Calculated properties

[r2SCAN meta-GGA] cubic YScZn2 (space group Fm-3m): abs. cross section per particle volume (small sphere in water, 400–700 nm) = 16 μm²/μm³, abs. cross section per particle volume (small sphere in water, 700–1350 nm) = 6.2 μm²/μm³
[r2SCAN meta-GGA] tetragonal Zr2Ni2In (space group P4_2/mnm): abs. cross section per particle volume (small sphere in water, 400–700 nm) = 13 μm²/μm³, abs. cross section per particle volume (small sphere in water, 700–1350 nm) = 4.9 μm²/μm³